DFT results

Task: estimate the r2SCAN with HSE06 band edges result for a Cl-for-O substitution (ClO) in strontium stannate (Cmcm, #63) (crystallographic site 8f, atomic coordinates (0, 0.37, 0.55)) (remark: further charges may be stable).
Answer: unpaired electron number in the q = +1 state 0.00 and unpaired electron number in the q = 0 state 1

Task: estimate the r2SCAN with HSE06 band edges result for a La-for-Sr substitution (LaSr) in Sr4Ta2O9 (P63/m, #176) (2b (0, 0, 0)) (remark: further charges may be stable).
Answer: unpaired electron number in the q = +1 state 0.00 and unpaired electron number in the q = 0 state 1

Task: estimate the r2SCAN with HSE06 band edges result for a Co-for-Zn substitution (CoZn) in double perovskite Ba2ZnMoO6 (remark: further charges may be stable).
Answer: unpaired electron number in the q = +3 state 2, unpaired electron number in the q = +2 state 3, unpaired electron number in the q = +1 state 4, unpaired electron number in the q = 0 state 3 and unpaired electron number in the q = -1 state 2

Q: What does r2SCAN with HSE06 band edges give for Mg on the Ag site (Mg_Ag) in maricite-type AgMgVO4 (remark: further charges may be stable)?
A: The unpaired electron number in the q = +1 state is 0.00 and the unpaired electron number in the q = 0 state is 1.